DFT results

Ta(110) on Y2O3(110) (bixbyite structure) was studied in r²SCAN+rVV10 with HSE06 band edges, where its ΦBn equals 1.55 eV.